{"compound": "PaO2Br", "space_group": "Cmcm", "method": "HSE06", "calculated energy band gap [eV]": 3.84}
{"compound": "LaAgZn3", "space_group": "Cmcm", "method": "r2SCAN", "width of the hyperbolic region [eV]": 0.00, "⟨ε_2^inter⟩ (800–2500 nm)": 44}